Simulation summary

compound; space group; method; remark; result
cubic antiperovskite Ca3SiO; -; r²SCAN; -; "cell volume V 104.3 Å³; number of atoms in the cell 5; volume per atom 20.85 Å³"
Ni15InSi8O32; No. 8; r²SCAN+U; -; cell volume V (Z = 2) 1064 Å³
FeCo3; No. 225; r²SCAN; -; "cell volume V 178.9 Å³; number of formula units Z 4"
K5NaS3; No. 189; r²SCAN; -; cell volume V (9 atoms) 293.3 Å³
Ba2ZnNAs; No. 11; r²SCAN; -; "cell volume V (Z = 2) 261.5 Å³; volume per atom 26.15 Å³"
AuAl; No. 62; BEEF-vdW; doubtful: it relaxed to a cell whose proportions differ from the given one's by over 8%; "cell volume V 143.0 Å³; number of atoms in the cell 8"
MnV4O5; No. 166; r²SCAN+U; -; cell volume V (hexagonal axes, Z = 3) 306.3 Å³
TlPt3O6; No. 65; GGA-PBEsol; -; cell volume V (Z = 2) 243.6 Å³
Y5MgAl4; No. 123; r²SCAN; -; "cell volume V 241.6 Å³; number of atoms in the cell 10; volume per atom 24.16 Å³"
BaSrP2F10; No. 44; r²SCAN; -; "cell volume V 444.2 Å³; number of formula units Z 2; volume per atom 15.86 Å³"
boron nitride (BN); No. 187; rev-vdW-DF2; -; "cell volume V 35.49 Å³; number of atoms in the cell 4; volume per atom 8.871 Å³"
LaGeI; No. 164; r²SCAN+D3(BJ)-ATM+SOC; -; "cell volume V 196.3 Å³; number of atoms in the cell 6"